Calculated properties

| Crystal | Space group | Functional | one-dimensional r.m.s. amplitude of vibration of iridium atoms at 298 K [Å] | one-dimensional r.m.s. amplitude of vibration of tin atoms at 298 K [Å] |
|---|---|---|---|---|
| IrSn2 | Fm-3m | DFT-r2SCAN | 0.081 | 0.080 |